[HSE06 + spin-orbit coupling] SnP3 (tin triphosphide) in No. 166: Sa (undoped, 300 K) = 4 μV/K, Sa (undoped, 600 K) = 7 μV/K, Sa (undoped, 900 K) = 10 μV/K, thermoelectric power of the undoped crystal parallel to the c axis at 300 K = 1 μV/K, thermoelectric power of the undoped crystal parallel to the c axis at 600 K = 3 μV/K, thermoelectric power of the undoped crystal parallel to the c axis at 900 K = 4 μV/K